DFT results

compound & symmetry & method & bulk modulus K [GPa] \\
\hline
Ga$_{2}$AgSc & #123 & r2SCAN & 90 \\
InCuBeSe$_{3}$ & #8 & PBEsol & 67 \\
Ru$_{2}$Ti & #227 & SevenNet-0 (machine-learned potential) & 190 \\
Al$_{3}$ZnCu$_{12}$ & #123 & r2SCAN & 150 \\
BaRhPt & Imma & r2SCAN & 113 \\
GaFeBi$_{2}$O$_{6}$ & #7 & r2SCAN+U & 109 \\
Ti2RuNiBi2 & I-42d & MACE-MPA-0 (machine-learned potential) & 120 \\
Mg2NiAg3 & R-3m & PBEsol & 95 \\